Simulation summary

- orthorhombic Au3Cu2La3 (space group No. 63): r2SCAN meta-GGA energy above hull (E_hull) 31 meV atom⁻¹, cohesive energy (E_coh) 4.38 eV per atom, density of states at the Fermi level 0.72 per eV per atom, bare electronic specific heat coefficient γ 13.60 mJ/(mol K²), calculated density 9.95 g/cm3, formation energy per atom including spin-orbit coupling -0.670 eV per atom